GaInMgO4 in R3m
functional: MS2
unit cell volume (hexagonal axes): 243.2 Å³
number of atoms in the cell: 21
volume per atom: 11.58 Å³

Cr4FeIr4 in Imm2
functional: PBEsol
remark: doubtful: two programs disagree under PBEsol
cell volume (Z = 2): 224.4 Å³